Calculated properties

| Crystal | Space group | System | Functional | Remark | Result |
|---|---|---|---|---|---|
| tetragonal Sc₄La₂Ge₃O₂ | I4/mmm, tetragonal | - | DFT (r2SCAN) | - | interband imaginary permittivity ε″ at 0.5 eV 25; interband imaginary permittivity ε″ at 0.75 eV 18; interband imaginary permittivity ε″ at 1 eV 14; interband imaginary permittivity ε″ at 1.25 eV 14; interband imaginary permittivity ε″ at 1.5 eV 13; interband imaginary permittivity ε″ at 2 eV 12 |
| Mg3BN3 | P63/mmc | electrons | r2SCAN with spin–orbit coupling | - | Seebeck coefficient S at T = 900 K and doping concentration 1e+18 cm⁻³ -506 μV K⁻¹; Seebeck coefficient S at T = 900 K and doping concentration 1e+19 cm⁻³ -310 μV K⁻¹; Seebeck coefficient S at T = 900 K and doping concentration 1e+20 cm⁻³ -130 μV K⁻¹ |
| La4SnAs2Se | P2/m | - | r2SCAN+rVV10 | - | N_4p(E_F) of Se in states/(eV·Se atom) 0.014 |
| HfZr | P-6m2 | - | DFT (r2SCAN) | - | N(E_F) 0.68 per eV per atom |
| orthorhombic GeS | Pnma | Li on Ge's site, in the growth that favours it most | r2SCAN+rVV10 with HSE06 band edges | - | formation energy (E_F = E_g/2) 0.21 eV |
| Li2ZrS3 | C2/m | (001) surface, against: Si | band alignment (HSE06, as a correction to r2SCAN+rVV10) | about 1.3 eV less on a face of like energy | CBO with respect to Si (HSE06) 1.75 eV |
| tetragonal Pt₇LaSb₂P₂ | I4/mmm, tetragonal | - | DFT (r2SCAN) | - | V_zz at the La nucleus -11.2 ×10²¹ V/m²; quadrupole asymmetry parameter for lanthanum 0.00; magnitude of the La quadrupole coupling constant 55.6 MHz; highest La NQR frequency 11.9 MHz; V_zz at the Sb nucleus -18.0 ×10²¹ V/m²; quadrupole asymmetry parameter for antimony 0.00 |
| orthorhombic In₃Rh₄La₂ | Cmce, orthorhombic | - | DFT (r2SCAN) | - | ρ_calc 9.26 g/cm³; energy relative to competing phases -21 meV atom⁻¹; cohesive energy 4.83 eV per atom; electronic density of states at the Fermi level N(E_F) 0.42 per eV per atom |